{"compound": "InGaSb2", "space_group": "R3m", "method": "TM", "remark": "doubtful: the cell isn't fully relaxed", "volume of the unit cell (hexagonal axes) [Å³]": 751.8, "number of formula units Z": 6}
{"compound": "trigonal RhAg", "space_group": "P-3m1", "method": "DFT (LDA)", "volume of the unit cell (Z = 2) [Å³]": 58.57}
{"compound": "tetragonal CuAl3P2Se2", "space_group": "P-4m2", "method": "r²SCAN+rVV10", "volume of the unit cell (8 atoms) [Å³]": 167.1}
{"compound": "monoclinic HfZrCl8", "space_group": "P2", "method": "PET-OMat-S+D3(BJ) (machine-learned potential)", "volume of the unit cell [Å³]": 275.4, "number of formula units Z": 1}
{"compound": "orthorhombic Rb2BeVS4", "space_group": "Fddd", "method": "r²SCAN+rVV10", "volume of the unit cell (Z = 8) [Å³]": 1653}
{"compound": "cubic BaSrSi4", "space_group": "F-43m", "method": "AM05", "volume of the unit cell [Å³]": 542.3, "number of formula units Z": 4}
{"compound": "monoclinic Ca4TeSI2", "space_group": "P2/m", "method": "DFT-PBEsol", "volume of the unit cell [Å³]": 229.9, "number of atoms in the cell": 8, "volume per atom [Å³]": 28.74}
{"compound": "monoclinic Mo2ReSnS8", "space_group": "Pm", "method": "rVV10", "volume of the unit cell (Z = 2) [Å³]": 475.9}
{"compound": "hexagonal CoNi3", "space_group": "P6_3/mmc", "method": "EAM (force field)", "volume of the unit cell [Å³]": 88.09, "number of atoms in the cell": 8}
{"compound": "monoclinic VWRu2Ni4Si10", "space_group": "C2", "method": "DFT-PBEsol", "volume of the unit cell (36 atoms) [Å³]": 500.8}
{"compound": "rhombohedral Mo2Ru4CuAl", "space_group": "R-3m", "method": "DFT-r2SCAN", "volume of the unit cell (hexagonal axes) [Å³]": 332.5, "number of formula units Z": 3}
{"compound": "rhombohedral Cd4PbTe5", "space_group": "R3m", "method": "r²SCANh+SOC", "volume of the unit cell (hexagonal axes) [Å³]": 1118, "number of formula units Z": 3, "volume per atom [Å³]": 37.25}
{"compound": "orthorhombic BaCaCd4As4", "space_group": "Cmmm", "method": "SevenNet-0 (machine-learned potential)", "volume of the unit cell [Å³]": 523.2, "number of formula units Z": 2, "volume per atom [Å³]": 26.16}
{"compound": "trigonal Fe5Si", "space_group": "P-3m1", "method": "DFT-r2SCAN", "volume of the unit cell (6 atoms) [Å³]": 68.76}
{"compound": "three-layer Aurivillius La2Bi2Ti3O12", "method": "DFT-r2SCAN", "volume of the unit cell [Å³]": 481.1, "number of formula units Z": 2}
{"compound": "rhombohedral Pd3Ni3Ag2AuGa6", "space_group": "R3", "method": "DFT-HSE06", "volume of the unit cell (hexagonal axes) [Å³]": 703.9, "number of atoms in the cell": 45, "volume per atom [Å³]": 15.64}
{"compound": "BeZn4Se3Te2", "space_group": "Imm2", "method": "DFT-HSE06", "volume of the unit cell [Å³]": 481.8, "number of atoms in the cell": 20}
{"compound": "Ca7YCr7SiO32", "space_group": "I222", "method": "r²SCAN+U", "volume of the unit cell (Z = 2) [Å³]": 1295}
{"compound": "tetragonal VO2", "space_group": "I4/mmm", "method": "DFT-PBEsol", "volume of the unit cell [Å³]": 555.8, "number of atoms in the cell": 24}
{"compound": "hexagonal Au2PbGa2", "space_group": "P6_3/mmc", "method": "vdW-DF3-opt1", "volume of the unit cell [Å³]": 215.7, "number of atoms in the cell": 10}
{"compound": "tetragonal Cs3TcH8", "space_group": "I-42m", "method": "DFT-r2SCAN", "volume of the unit cell (Z = 2) [Å³]": 408.7, "volume per atom [Å³]": 17.03}
{"compound": "hexagonal HfZr5O6", "space_group": "P-6", "method": "DFT-PBEsol", "volume of the unit cell [Å³]": 150.1, "number of atoms in the cell": 12}
{"compound": "Sr2MnO2Cl2", "space_group": "I4/mmm", "method": "r²SCAN+rVV10", "volume of the unit cell [Å³]": 256.6, "number of atoms in the cell": 14, "volume per atom [Å³]": 18.33}
{"compound": "hexagonal WAl3B8", "space_group": "P6/mmm", "method": "DFT-r2SCAN", "volume of the unit cell (12 atoms) [Å³]": 102.4, "volume per atom [Å³]": 8.530}